crystal; symmetry; theory; result
zincblende CdS; -; DFT (PBEsol); "volume of the conventional unit cell 198.6 Å³; number of atoms in the cell 8"
orthorhombic MnLaSi2; Cmcm; PET-OMat-S (machine-learned potential); "volume of the conventional unit cell 297.0 Å³; number of atoms in the cell 16"
VWPd2; Cmmm; HISS+SOC; "volume of the conventional unit cell (8 atoms) 115.0 Å³; volume per atom 14.37 Å³"
WCr2; P63/mmc; PET-OMat-S (machine-learned potential); "volume of the conventional unit cell 157.7 Å³; number of atoms in the cell 12"
tetragonal ZnSr2Ba; I4/mmm; PET-MAD-S 1.6 (machine-learned potential); "volume of the conventional unit cell 701.1 Å³; number of formula units Z 4"
orthorhombic Ti2Si; Immm; DFT (r2SCAN); "volume of the conventional unit cell 91.68 Å³; number of formula units Z 2; volume per atom 15.28 Å³"
tetragonal Zr2SrPbO6; P4/mmm; BLYP; volume of the conventional unit cell (10 atoms) 150.2 Å³
Ag2AuSn2; P3m1; r2SCAN+SOC; "volume of the conventional unit cell 110.2 Å³; number of formula units Z 1"